Within r²SCAN, AsMgNa [No. 129] is found to have a mn* parallel to the (001) plane of 0.15 m_e and an electron effective mass along the c axis of 0.27 m_e.